Simulation summary

PBEsol predicts that Li2Fe3Pd3Al8 (space group Pm-3m) has a unit cell volume (Z = 1) of 207.0 Å³ and a volume per atom of 12.94 Å³.

HSE06 predicts that TaNb2 (space group C2/m) has a cell volume V (6 atoms) of 107.6 Å³.

PBEsol predicts that PbAu2BaTe4 (space group I222) (remark: doubtful: it relaxed to a cell whose proportions differ from the given one's by over 8%) has a conventional cell volume (Z = 2) of 516.4 Å³.

MACE-MPA-0 (machine-learned potential) predicts that SnAu (space group P6/mmm) (remark: doubtful: it relaxed to a cell whose proportions differ from the given one's by over 8%) has a unit cell volume of 149.5 Å³ and a number of atoms in the cell of 6.

SevenNet-l3i5 (machine-learned potential) predicts that Al2ZnTa (space group I4/mmm) has a unit cell volume (8 atoms) of 125.0 Å³.

r2SCAN gives Zn4Te3S (space group Cm) a volume of the unit cell of 419.0 Å³, a number of formula units Z of 2 and a volume per atom of 26.19 Å³.

r2SCAN+rVV10 gives SnSiTe3 (space group P-31m) a conventional cell volume of 314.4 Å³ and a number of atoms in the cell of 10.

PBE+D3(BJ) gives InTe (space group P63/mmc) a cell volume V of 283.5 Å³ and a number of atoms in the cell of 8.

r2SCAN+D3(BJ) predicts that CdPb2I6 (space group P-31m) has a cell volume (9 atoms) of 369.7 Å³ and a volume per atom of 41.08 Å³.

HSE06 gives Cr3Ir13 (space group Amm2) a cell volume V (32 atoms) of 445.2 Å³.

HSE06+D3 gives CsCl-type NiTi a cell volume V (Z = 1) of 26.18 Å³ and a volume per atom of 13.09 Å³.

LDA predicts that WVNbTa (space group F-43m) has a conventional cell volume of 247.5 Å³ and a number of formula units Z of 4.